Simulation summary

formula & space group & theory & result \\
\hline
tetragonal KAlO2 (potassium aluminate) & #122 & DFT-r2SCAN & theoretical density 2.84 g/cm³; energy relative to the most stable decomposition products -146 meV per atom; cohesive energy of the solid 5.34 eV/atom \\
tetragonal Hg3STe2 & #119 & DFT-PBEsol & cell volume per atom 31.4 A^3/atom \\